Simulation summary

Formula & Space group & Method & *CO adsorption energy ΔE from r2SCAN [eV] \\
\hline
(0 0 1)-oriented monoclinic V$_3$Mn$_3$O$_8$ surface & C2/m, monoclinic & r2SCAN & -1.20 \\